First-principles data

At the PBEsol+DMFT at 600 K with a fixed double counting level, Zr2VMn3 (P63/mmc) (double counting: fixed, kelvin: 600) shows a magnetic-ion character at the poorer band edge in DMFT, set to 0 if gapless or if a wide band determines the gap of 0.00 % and a mean long-time local moment on manganese in dynamical mean-field theory of 1.20 μ_B.
At the r2SCAN+DMFT at 600 K with a fixed double counting level, Co3Mn2MoB3 (#51) (double counting: fixed, bands: r2scan, kelvin: 600) shows a magnetic-ion character at the poorer band edge in DMFT, set to 0 if gapless or if a wide band determines the gap of 0.00 %.
At the PBEsol+DMFT at 600 K with a fixed double counting level, Fe2CoGa5 (P4/mmm) (double counting: fixed, bands: pbesol, kelvin: 600) shows a magnetic-ion character at the poorer band edge in DMFT, set to 0 if gapless or if a wide band determines the gap of 0.00 %.
At the PBEsol+DMFT at 600 K with a fixed double counting level, Ir2Ba4O9 (#164) (double counting: fixed, bands: pbesol, kelvin: 600) shows a magnetic-ion character at the poorer band edge in DMFT, set to 0 if gapless or if a wide band determines the gap of 0.00 %.